Calculated properties

CaYS2 in P4/mmm, No. 123 by PBEsol => resistivity ρ at 300 K 16.0 uOhm cm
WTiSiGe3 in C2, No. 5 by PBEsol => resistivity ρ at 300 K 45.9 uOhm cm
Hf2V3Ir in R-3m, No. 166 by r²SCAN => resistivity ρ at 300 K 18.0 uOhm cm
ScRh3 in Pm-3m, No. 221 by r²SCAN => resistivity ρ at 300 K 14.3 uOhm cm